Computed values

Compound, Space group, Method, Remark, Result
Bi2GeZr6, "P-6, #174", GAM, doubtful: it relaxed to a cell whose proportions differ from the given one's by over 8%, unit-cell volume (9 atoms) 206.7 Å³
B3Bi2In2LiNb6, "P-3m1, #164", r2SCAN, -, conventional cell volume (Z = 1) 247.4 Å³; volume per atom 17.67 Å³
P2Te5, "Fdd2, #43", PET-OMat-S (machine-learned potential), -, volume of the conventional unit cell (56 atoms) 2591 Å³
BaOPbSb2Sr2, "I4mm, #107", HSE06, -, conventional cell volume 434.9 Å³; number of atoms in the cell 14
Ni3PtSe6, "R3, #146", HSE06, -, "unit-cell volume (hexagonal axes, 30 atoms) 536.7 Å³"
La2O2Te, I4/mmm, r2SCAN, -, cell volume 224.0 Å³; number of formula units Z 2
Cl6CrMnRb, "R3, #146", PBE, -, volume of the conventional unit cell (hexagonal axes) 697.4 Å³; number of formula units Z 3
Br5ClK2V2, "Amm2, #38", HISS, not the ground state, volume of the conventional unit cell 603.0 Å³; number of formula units Z 2
AlHfNi, "Pnma, #62", r2SCAN, -, unit cell volume (12 atoms) 186.1 Å³; volume per atom 15.51 Å³
Hf2N2Zr, "R3m, #160", r2SCAN, -, "cell volume (hexagonal axes, Z = 3) 211.6 Å³"
Hf2S4Se2Zr, "Cm, #8", rev-vdW-DF2, -, cell volume V (Z = 2) 418.9 Å³
Na2LiSbSe3, P213, r2SCAN+rVV10, -, volume of the unit cell 679.3 Å³; number of atoms in the cell 28
CdMg2Te5Zn2, "R3m, #160", LDA, -, volume of the conventional unit cell (hexagonal axes) 923.4 Å³; number of formula units Z 3
AlAsGaIn2Sb3, "Amm2, #38", LDA, -, unit cell volume (16 atoms) 467.6 Å³; volume per atom 29.22 Å³
BiCoGaO6, "P21, #4", r2SCAN+U+rVV10, -, unit cell volume 919.4 Å³; number of formula units Z 8
KPt4Y, "P-3m1, #164", r2SCAN, -, volume of the unit cell (12 atoms) 231.6 Å³; volume per atom 19.30 Å³
Al2F5OW, "I4mm, #107", PET-OMat-S (machine-learned potential), -, unit-cell volume (Z = 2) 348.4 Å³; volume per atom 19.36 Å³
NH4Cl, P-43m, AM05, -, unit cell volume 56.58 Å³; number of atoms in the cell 6; volume per atom 9.430 Å³
LiAgInCl3, Imm2, PBEsol, -, unit cell volume (12 atoms) 275.8 Å³
MgGeN2, R-3m, PET-OMAD-S (machine-learned potential), -, unit cell volume (hexagonal axes) 113.5 Å³; number of atoms in the cell 12
Ta7V6, R-3m, r2SCAN+rVV10, -, "volume of the conventional unit cell (hexagonal axes, Z = 3) 618.8 Å³"
TaNbGe4, F222, r2SCAN, -, unit cell volume 390.0 Å³; number of formula units Z 4
diamond cubic Sn, -, PBE, -, unit-cell volume 294.7 Å³; number of atoms in the cell 8
C4NbTi4, "I4/m, #87", r2SCAN, -, unit cell volume (18 atoms) 206.8 Å³
AgPtZn2, "P4/mmm, #123", SCAN+rVV10, -, unit cell volume 57.17 Å³; number of atoms in the cell 4
Cs2Cu(SeO4)2, P-1, r2SCAN+U, -, unit cell volume (13 atoms) 274.4 Å³
BrIORb4, "I4mm, #107", SCAN+rVV10, -, cell volume (Z = 2) 522.3 Å³
CGe2Si, "R3m, #160", PET-OMAD-S (machine-learned potential), -, unit cell volume (hexagonal axes) 193.9 Å³; number of formula units Z 3; volume per atom 16.16 Å³
AsLiMg, "Pnma, #62", PET-OMAD-S (machine-learned potential), -, unit-cell volume (12 atoms) 234.4 Å³; volume per atom 19.54 Å³
Cs2Mg2Mo3O12, "P213, #198", r2SCAN, -, conventional cell volume 1287 Å³; number of atoms in the cell 76
AlAs2GaIn6Sb6, "Cm, #8", PBEsol, -, unit cell volume 1011 Å³; number of atoms in the cell 32
AgCu4Ta, "F-43m, #216", SevenNet-l3i5 (machine-learned potential), -, cell volume V (24 atoms) 326.6 Å³